Simulation summary

compound, space group, method, remark, magnetic moment per atom [Bohr magnetons per atom]
CaY2H4, R-3m, r²SCAN, -, 0.17
Cd1 Cs2 Te4 Ti1, I-42m, r²SCAN, -, 0.00
Heusler TmPd2Pb, -, GGA-PBE, 4f moments left out, 0.00
O8 Sr1 V3, P21/m, r²SCAN, -, 0.08
Ge1 Mn1 Ni1, P-62m, GGA-PBE, -, 1.06
Be2 Cl2 Li1 P1, P-3m1, r²SCAN+rVV10, -, 0.00
Co1 Mg1 Si1, P4/nmm, r²SCAN, -, 0.00
Bi2 La1 Pd2, P4/nmm, r²SCAN, -, 0.00
Co1 Cs3 Ni1 O5, P1, r²SCAN+U, -, 0.10
Eu1 Os2 P2, I4/mmm, r²SCAN, -, 1.37
La3 Ni3 Y4, P63mc, GGA-PBEsol, -, 0.00
Br1 O1 Y1, P4/nmm, r²SCAN, -, 0.00
Ni3Bi2S2, C2/c, r²SCAN, -, 0.00
Al5 B4 Mo4 Ni3, Pmm2, r²SCAN, -, 0.00
O9 Y2 Zr3, P-1, r²SCAN, -, 0.00
Mg5Ag, Pmmn, r²SCAN, -, 0.00
H1 I1, P-4, r²SCAN+D4, -, 0.00
KP8, P1, r²SCAN+rVV10, -, 0.00
H2 Sb1 Ti3, P42/mmc, r²SCAN, -, 0.00
Br1 Sc1 Se1, Pmmn, r²SCAN+rVV10, -, 0.00
O2 Te1, C2/c, GGA-PBEsol, -, 0.00
Cu1 Eu2 Li1 Sb2, Pmmn, r²SCAN, -, 2.33
GdFe3CoB, P6/mmm, r²SCAN, -, 0.17
B2 Be2 Ca1 N4, P4/m, GGA-PBE, -, 0.00
Au3 In1 Rb2, Pmma, GGA-PBE, -, 0.00
La1 Mn1 N3 Si1, C2/m, r²SCAN, -, 0.00
Li3 N1 Tl1, P3m1, r²SCAN+rVV10, -, 0.00
Li2MgCl4, Cmc21, GGA-PBEsol, -, 0.00
As1 Bi1 Cs3 K3, P-6m2, GGA-PBE, -, 0.00
Pt1 Te4 Y5, C2/m, r²SCAN+rVV10, -, 0.05
RhPt4SnP, P4/mmm, GGA-PBEsol, -, 0.00
Co2 Cu1 Pt1, P-3m1, r²SCAN, the magnetic order is undecided, 0.00